Calculated properties

[r2SCAN+D3(BJ)] In5Ga3Te4Se4 (P3m1): unit cell volume (16 atoms) = 490.8 Å³, volume per atom = 30.68 Å³
[r2SCAN] orthorhombic V4MoCr3 (Pmmm): unit cell volume (Z = 1) = 105.1 Å³
[r2SCAN] tetragonal ordered Mg0.5Hg0.125Cd0.375 (I4/mmm): unit cell volume (16 atoms) = 331.7 Å³
[SCAN] NaGeP (P3m1): unit cell volume (Z = 1) = 64.92 Å³
[rVV10] SnZrS3Se (Cm): unit cell volume (Z = 2) = 293.9 Å³, volume per atom = 24.49 Å³
[r2SCAN] trigonal Hf3NbC2Si2 (P3m1): unit cell volume (Z = 1) = 120.2 Å³, volume per atom = 15.03 Å³
[r2SCAN] γ-MoC (P-6m2): unit cell volume (Z = 1) = 20.76 Å³
[r2SCAN] hexagonal Zr6CoGe2 (P-62m): unit cell volume = 176.2 Å³, number of formula units Z = 1
[MEAM (force field)] BC8 C: unit cell volume = 86.53 Å³, number of atoms in the cell = 16
[r2SCANh] monoclinic LiAg7Ga8O16 (C2/m): unit cell volume (Z = 2) = 752.6 Å³
[MACE-MPA-0 (machine-learned potential)] TiAlCu3 (R3m): unit cell volume (hexagonal axes, 15 atoms) = 204.1 Å³, volume per atom = 13.61 Å³
[PBEsol] hexagonal Co3Pd (P-6m2): unit cell volume (4 atoms) = 46.76 Å³
[HSE06] cubic MgGd3O (Pm-3m) (remark: not the ground state): unit cell volume (5 atoms) = 118.0 Å³, volume per atom = 23.59 Å³
[revPBE] rock-salt ZrN (Fm-3m): unit cell volume (8 atoms) = 98.09 Å³
[LDA] monoclinic Sn2Pb7Si (Cm): unit cell volume (Z = 2) = 730.9 Å³, volume per atom = 36.54 Å³
[PBE] monoclinic YTaO4 (P21/c): unit cell volume = 160.4 Å³, number of formula units Z = 2, volume per atom = 13.37 Å³
[HSE06] tetragonal Ti3NbRu2 (P4/mmm): unit cell volume = 91.94 Å³, number of formula units Z = 1
[PBEsol] orthorhombic NbW2VC4 (Cmm2): unit cell volume (Z = 2) = 164.2 Å³
[r2SCAN] tetragonal K14LaTcSi4O20 (I-4): unit cell volume = 1362 Å³, number of atoms in the cell = 80, volume per atom = 17.02 Å³
[r2SCAN] Heusler Pd2HfAl: unit cell volume (Z = 4) = 260.5 Å³
[PET-OMat-S (machine-learned potential)] orthorhombic Ru3Co (Immm): unit cell volume = 106.7 Å³, number of atoms in the cell = 8
[HISS] tetragonal Sc6Co2NiPt3 (I4mm) (remark: doubtful): unit cell volume (24 atoms) = 411.1 Å³
[r2SCAN] cubic U3Ni3Bi4 (I-43d): unit cell volume = 894.4 Å³, number of atoms in the cell = 40
[HSEsol] triclinic Mg11Cd6Zn12GeSe30 (P1): unit cell volume = 1496 Å³, number of atoms in the cell = 60